{"formula": "MgO", "xc": "r²SCAN", "conventional cell volume (8 atoms) [Å³]": 74.80}
{"formula": "B3 BeS", "xc": "GGA-PBEsol", "conventional cell volume [Å³]": 114.1, "number of formula units Z": 4}
{"formula": "GaRu₃Sc₄", "sg": "R-3m", "xc": "r²SCAN", "conventional cell volume (hexagonal axes) [Å³]": 402.7, "number of formula units Z": 3, "volume per atom [Å³]": 16.78}
{"formula": "W₂NbHfSi₄", "sg": "Pmm2", "xc": "r²SCAN", "conventional cell volume (8 atoms) [Å³]": 126.4, "volume per atom [Å³]": 15.80}
{"formula": "c-Zr₃N₄", "xc": "r²SCAN", "conventional cell volume [Å³]": 311.1, "number of atoms in the cell": 28, "volume per atom [Å³]": 11.11}
{"formula": "SnRh₅Ru₂", "sg": "P4/mmm", "xc": "r²SCAN", "conventional cell volume (8 atoms) [Å³]": 114.9}
{"formula": "V2MoAl", "sg": "P42/mmc", "xc": "r²SCAN", "conventional cell volume (Z = 2) [Å³]": 113.6, "volume per atom [Å³]": 14.20}
{"formula": "Al₁₆BAs₁₅S₄₈", "sg": "Cm", "xc": "optB86b-vdW", "conventional cell volume (Z = 2) [Å³]": 3443, "volume per atom [Å³]": 21.52}
{"formula": "InZn₂Nb", "sg": "P4/mmm", "xc": "r²SCAN", "conventional cell volume (4 atoms) [Å³]": 66.68, "volume per atom [Å³]": 16.67}
{"formula": "Rb2AuCl", "sg": "R-3m", "xc": "TPSS", "conventional cell volume (hexagonal axes, 12 atoms) [Å³]": 502.0, "volume per atom [Å³]": 41.83}
{"formula": "Lu₄Te₃SeS₃", "sg": "C2", "xc": "r²SCAN", "conventional cell volume (22 atoms) [Å³]": 588.4}
{"formula": "La3YRh4", "sg": "Cm", "xc": "MACE-MPA-0 (machine-learned potential)", "conventional cell volume (Z = 2) [Å³]": 374.7, "volume per atom [Å³]": 23.42}
{"formula": "Mg5ZnTe6", "sg": "P31m", "xc": "GGA-PBEsol", "conventional cell volume (12 atoms) [Å³]": 389.6}
{"formula": "Re₃YbO₁₂", "sg": "P6₃/m", "xc": "r²SCAN", "conventional cell volume [Å³]": 522.6, "number of atoms in the cell": 32, "volume per atom [Å³]": 16.33}
{"formula": "Tl₂PbCaSe₂Cl₂", "sg": "R3m", "xc": "r²SCAN+rVV10", "conventional cell volume (hexagonal axes) [Å³]": 722.3, "number of formula units Z": 3}
{"formula": "ZnPbMg₂S₄", "sg": "P3m1", "xc": "MACE-MPA-0 (machine-learned potential)", "conventional cell volume (Z = 1) [Å³]": 200.9, "volume per atom [Å³]": 25.12}
{"formula": "ZnAu₂Ag₆", "sg": "C2/m", "xc": "r²SCAN", "conventional cell volume (Z = 2) [Å³]": 308.3}
{"formula": "LaPt2GeSn", "sg": "Pmm2", "xc": "GGA-PBEsol", "conventional cell volume (Z = 2) [Å³]": 206.6}
{"formula": "OsSbS", "sg": "P2₁/c", "xc": "r²SCAN+rVV10", "conventional cell volume [Å³]": 221.9, "number of atoms in the cell": 12, "volume per atom [Å³]": 18.49}
{"formula": "HfBe₅", "sg": "P6/mmm", "xc": "PW91", "conventional cell volume [Å³]": 61.33, "number of formula units Z": 1, "volume per atom [Å³]": 10.22}
{"formula": "C18H18Br2N2", "sg": "P21/c", "xc": "r²SCAN+rVV10", "conventional cell volume [Å³]": 842.4, "number of atoms in the cell": 80}
{"formula": "Si₃GeSn₂", "sg": "Imm2", "xc": "PET-OMat-S (machine-learned potential)", "conventional cell volume [Å³]": 307.4, "number of atoms in the cell": 12}
{"formula": "GdCuZn2", "sg": "Pnma", "xc": "r²SCAN+rVV10", "conventional cell volume [Å³]": 278.1, "number of formula units Z": 4}
{"formula": "Ni₂BO₃F", "sg": "Pnma", "xc": "PBE+U", "conventional cell volume [Å³]": 276.4, "number of formula units Z": 4}
{"formula": "RuMo₂Ti₂", "sg": "I4/mmm", "xc": "mBEEF", "conventional cell volume [Å³]": 149.8, "number of formula units Z": 2, "volume per atom [Å³]": 14.98}
{"formula": "Re₃TaSc₂", "sg": "R-3m", "xc": "r²SCAN", "conventional cell volume (hexagonal axes, Z = 3) [Å³]": 321.7, "volume per atom [Å³]": 17.87}
{"formula": "ThSb₂", "sg": "P4/nmm", "xc": "MACE-MPA-0 (machine-learned potential)", "conventional cell volume [Å³]": 178.5, "number of formula units Z": 2}
{"formula": "SrCaS2", "sg": "P4/mmm", "xc": "PET-OMAD-S (machine-learned potential)", "conventional cell volume [Å³]": 98.40, "number of formula units Z": 1}
{"formula": "GaPO₂S₂", "sg": "P1", "xc": "GGA-PBEsol", "conventional cell volume [Å³]": 113.2, "number of atoms in the cell": 6}
{"formula": "Zn₂HgPbTe₄", "sg": "P3m1", "xc": "BEEF-vdW", "conventional cell volume (Z = 1) [Å³]": 292.2, "volume per atom [Å³]": 36.52}
{"formula": "MoO₃", "sg": "R3c", "xc": "r²SCAN", "conventional cell volume (hexagonal axes) [Å³]": 323.0, "number of formula units Z": 6}
{"formula": "Bi2Sb2STe5", "sg": "Pm", "xc": "PET-MAD-S 1.6+D3(BJ) (machine-learned potential)", "conventional cell volume (10 atoms) [Å³]": 323.4}